DFT results

Q: What does PBE give for alpha-cristobalite GeO2?
A: The cell volume V (12 atoms) is 188.6 Å³.

Task: estimate the MACE-MPA-0 (machine-learned potential) result for Co (Fm-3m).
Answer: cell volume V 43.60 Å³ and number of atoms in the cell 4